First-principles data

At the Eliashberg theory (on r2SCAN's linear response, with PBEsol's spin-orbit correction) level, CoMoTe4 (space group P63/mmc) (spin-orbit: if heavy) shows a coherence length without defects in r2SCAN, with any correction for spin-orbit coupling of 69 nm, a spread of the superconducting gap over the Fermi surface in r2SCAN, with any correction for spin-orbit coupling of 0.00 % and a product of λ and the phonons' mean square energy in r2SCAN, with any correction for spin-orbit coupling of 140 meV².